formula	space group	case	theory	electron conductivity effective mass m*c (n = 10²⁰ cm⁻³, T = 600 K) [m_0]	Fermi surface complexity factor at 600 K for an electron concentration of 10²⁰ cm⁻³	(S²σ)_max for electron doping along the highest-PF axis (CRTA, τ = 10 fs, T = 600 K) [μW/(cm K²)]	hole m*_cond at p = 10²⁰ cm⁻³ and 600 K [m_0]	Fermi surface complexity factor at 600 K for a hole concentration of 10²⁰ cm⁻³	(S²σ)_max for hole doping along the highest-PF axis (CRTA, τ = 10 fs, T = 600 K) [μW/(cm K²)]
sulvanite-type Cu3TaSe4	P-43m	temperature: 600, doping: 20	r2SCAN meta-GGA	1.35	2.6	30.8	1.01	3.0	36.4